formula & space group & theory & result \\
\hline
SrRu$_{2}$O$_{6}$ & P6$_{3}$/mcm & N12 & unit cell volume 243.9 Å³; number of atoms in the cell 18 \\
MgCoGe & Pnma & DFT (r2SCAN) & unit-cell volume (Z = 4) 177.2 Å³ \\
MgScNO & P4/mmm & hybrid DFT (HSE06) & unit cell volume (Z = 1) 42.06 Å³ \\
beta-K3AlF6 & I4/m & r2SCAN+D3 & unit-cell volume 1482 Å³; number of formula units Z 10; volume per atom 14.82 Å³ \\
Mo2SnS6 & P-3m1 & rev-vdW-DF2 & unit cell volume 173.2 Å³; number of atoms in the cell 9 \\
LaNiP & P63/mmc & DFT (r2SCAN) & cell volume V (12 atoms) 229.9 Å³ \\
KPuTiO$_{5}$ & C2/c & DFT (r2SCAN) & unit cell volume 513.6 Å³; number of formula units Z 4; volume per atom 16.05 Å³ \\
CaY$_{2}$Te$_{4}$ & R$\bar{3}$m & r2SCAN+rVV10 & conventional cell volume (hexagonal axes) 710.4 Å³; number of formula units Z 3 \\
bismuth antimonide (BiSb) & Pm$\bar{3}$m & PET-OMat-S (machine-learned potential) & volume of the conventional unit cell 59.34 Å³; number of formula units Z 1 \\
PbGa$_{2}$Te$_{4}$ & Cccm & r2SCAN+SOC & volume of the unit cell 917.7 Å³; number of formula units Z 4; volume per atom 32.77 Å³ \\
Zr$_{4}$Ti$_{2}$SnTcSe$_{16}$ & C2/m & r2SCAN+rVV10 & unit cell volume 1176 Å³; number of atoms in the cell 48 \\
Cs$_{3}$RbNa$_{2}$P$_{2}$ & P3m1 & SG4 & cell volume (8 atoms) 297.3 Å³ \\
Ba2HgMgO4 & P4/mmm & DFT (PBEsol) & cell volume V 146.1 Å³; number of formula units Z 1 \\
TiCo$_{7}$ & Fm$\bar{3}$m & EAM (force field) & unit cell volume 381.8 Å³; number of formula units Z 4 \\
C11b niobium disilicide & - & DFT (PBEsol) & unit cell volume 86.88 Å³; number of formula units Z 2 \\
ZrI$_{2}$Br & Amm2 & HSEsol & unit cell volume (Z = 4) 606.4 Å³ \\
Sr$_{2}$ZrSnO$_{6}$ & P4/mmm & MACE-MPA-0 (machine-learned potential) & unit cell volume (10 atoms) 143.1 Å³ \\
In3Ga4AlAs8 & Pm & OFR2 & cell volume V 391.8 Å³; number of formula units Z 1 \\
Tb2Rh3Sn5 & Cmc21 & DFT (r2SCAN) & volume of the unit cell 840.8 Å³; number of atoms in the cell 40 \\
PtAu2InBi & P3m1 & hybrid DFT (HSE06) & volume of the conventional unit cell 247.7 Å³; number of atoms in the cell 10 \\
Hf$_{2}$PtGe & P2$_{1}$/m & hybrid DFT (HSE06) & conventional cell volume 151.8 Å³; number of formula units Z 2 \\
In$_{4}$AuSb$_{5}$ & R$\bar{3}$m & DFT (PBEsol) & conventional cell volume (hexagonal axes) 796.3 Å³; number of formula units Z 3; volume per atom 26.54 Å³ \\
Ba$_{2}$ZrTiO$_{6}$ & Fm$\bar{3}$m & LAK & unit-cell volume (40 atoms) 565.4 Å³; volume per atom 14.13 Å³ \\
Ta$_{2}$MoSi$_{2}$N$_{6}$ & P6$_{3}$/mmc & DFT (r2SCAN) & cell volume 233.6 Å³; number of formula units Z 2 \\